Calculated properties

Calculations on Na2US3 in C2/m with DFT-r2SCAN yield a C44 of 23.1 GPa, a C55 of 23.0 GPa, a C66 of 28.2 GPa, a C15 of -1.6 GPa, a C25 of 3.7 GPa and a C35 of 1.1 GPa.
With r2SCAN+rVV10, we obtain for Br9 Cs2 Rb1 Sb2 in P-3m1 a C11 of 25.5 GPa, a C12 of 10.5 GPa, a C13 of 10.0 GPa, a C33 of 30.5 GPa, a C44 of 8.6 GPa and a C14 of 0.4 GPa.
Calculations on Co1 Cr1 Fe1 Ge1 in Imm2 with DFT-r2SCAN yield a C44 of 165 GPa, a C55 of 124 GPa and a C66 of 74.8 GPa.
Calculations on V10Ge7 in P-31m with DFT-r2SCAN yield a C11 of 283 GPa, a C12 of 63.5 GPa, a C13 of 39.2 GPa, a C33 of 275 GPa, a C44 of 89.5 GPa and a C15 of 16.5 GPa.
Calculations on Co1 Ti1 Zr1 in P4/nmm with DFT-r2SCAN yield a C11 of 183 GPa, a C12 of 122 GPa, a C13 of 109 GPa, a C33 of 234 GPa, a C44 of 34.7 GPa and a C66 of 69.3 GPa.
With DFT-r2SCAN, we obtain for Al3 Mg1 Ni1 in P21/m a C11 of 131 GPa, a C12 of 59.9 GPa, a C13 of 68.8 GPa, a C22 of 120 GPa, a C23 of 66.7 GPa and a C33 of 148 GPa.
Calculations on Cr1 F6 Si1 in P-1 with r2SCAN+U yield a C45 of 3.0 GPa, a C46 of 12.8 GPa and a C56 of 25.0 GPa.
With r2SCAN+rVV10, we obtain for C13H18N2O4 in Cc a C46 of -1.4 GPa.
With DFT-r2SCAN, we obtain for Al5 Bi1 Sr5 in P-6m2 a C11 of 71.4 GPa, a C12 of 22.7 GPa, a C13 of 17.0 GPa, a C33 of 76.5 GPa and a C44 of 20.7 GPa.
With DFT-r2SCAN, we obtain for Au1 Cr1 Cu1 Mn1 in I-4m2 a C11 of 168 GPa, a C12 of 103 GPa, a C13 of 97.4 GPa, a C33 of 164 GPa, a C44 of 81.3 GPa and a C66 of 93.1 GPa.
Calculations on Ag1 P1 S2 in R-3 with DFT-r2SCAN yield a C15 of -1.4 GPa.
Calculations on CsDy(C2O4)(SO4)·H2O in P21/c with r2SCAN+rVV10 yield a C44 of 26.5 GPa, a C55 of 17.2 GPa, a C66 of 21.9 GPa, a C15 of 8.8 GPa, a C25 of -0.1 GPa and a C35 of 6.3 GPa.
With DFT-r2SCAN, we obtain for Al1 La2 Pd2 in C2/c a C11 of 110 GPa, a C12 of 64.8 GPa, a C13 of 59.1 GPa, a C22 of 110 GPa, a C23 of 67.2 GPa and a C33 of 114 GPa.
With DFT-r2SCAN, we obtain for Ga1 Pt8 in I4/mmm a C11 of 363 GPa, a C12 of 187 GPa, a C13 of 231 GPa, a C33 of 318 GPa, a C44 of 82.4 GPa and a C66 of 45.0 GPa.
Calculations on C14H12N2O4Pb in P-1 with r2SCAN+rVV10 yield a C11 of 20.8 GPa, a C12 of 7.7 GPa, a C13 of 7.0 GPa, a C22 of 53.5 GPa, a C23 of 12.9 GPa and a C33 of 35.1 GPa.
With DFT-r2SCAN, we obtain for B2 In1 La2 Rh5 in P4/mbm a C11 of 213 GPa, a C12 of 129 GPa, a C13 of 116 GPa, a C33 of 225 GPa, a C44 of 54.7 GPa and a C66 of 60.0 GPa.
Calculations on Al1 N2 Zr4 in Cmcm with DFT-r2SCAN yield a C11 of 274 GPa, a C12 of 118 GPa, a C13 of 107 GPa, a C22 of 267 GPa, a C23 of 121 GPa and a C33 of 281 GPa.
Calculations on Ca3Rh7Ga2 in R-3m with DFT-r2SCAN yield a C11 of 225 GPa, a C12 of 97.6 GPa, a C13 of 87.6 GPa, a C33 of 264 GPa, a C44 of 50.7 GPa and a C14 of 9.1 GPa.
Calculations on Cu2 Ge1 O3 in Cc with DFT-r2SCAN yield a C44 of 32.3 GPa, a C55 of 32.9 GPa, a C66 of 29.5 GPa, a C15 of 7.1 GPa, a C25 of -2.8 GPa and a C35 of -3.3 GPa.
With r2SCAN+rVV10, we obtain for C8H13N3O5 in P21 a C44 of 14.2 GPa, a C55 of 4.6 GPa, a C66 of 7.0 GPa, a C15 of 3.9 GPa, a C25 of 3.3 GPa and a C35 of -1.8 GPa.
Calculations on Zr3Fe2Pd2As4 in Pm with DFT-r2SCAN yield a C46 of 0.7 GPa.
Calculations on Ir1 Ni3 Si4 Y2 in P-4m2 with DFT-r2SCAN yield a C11 of 270 GPa, a C12 of 77.9 GPa, a C13 of 126 GPa, a C33 of 250 GPa, a C44 of 104 GPa and a C66 of 80.3 GPa.
Calculations on Cu1 Hf1 In1 S4 in Imma with DFT-r2SCAN yield a C44 of 42.7 GPa, a C55 of 40.8 GPa and a C66 of 22.8 GPa.
With DFT-r2SCAN, we obtain for Ti6NbIn in Pm-3 a C11 of 177 GPa, a C12 of 81.5 GPa and a C44 of 34.4 GPa.